compound & space group & case & functional & remark & result \\
\hline
β-Ga2O3 & C2/m & F on O's site next to interstitial O & HSE & the host may rearrange around F_O–O_i(+1); F_O–O_i(-1) has rearranged away from the named sites & trap level Et − Ev (+/-) 1.97 eV; trap depth Ec − Et (+/-) 2.22 eV \\
MgCdTe2 & I-42d, No. 122 & substitutional vanadium impurity at the Mg site & HSE & - & trap level Et − Ev (+/0) 0.89 eV; trap depth Ec − Et (+/0) 1.56 eV \\
chalcopyrite AgAlSe2 & I-42d & Ag vacancy & r2SCAN with HSE06 band edges & - & trap level Et − Ev (0/-) 0.12 eV; trap depth Ec − Et (0/-) 2.19 eV \\
melt-quenched amorphous N40O20Si40 & - & Ni(i), mean over sites & r²SCAN & the same calculation in HSE06 failed its lab check in oxides; a learned potential made the glass & trap level Et − Ev (2+/+) 0.04 eV; trap level Et − Ev (+/0) 1.73 eV \\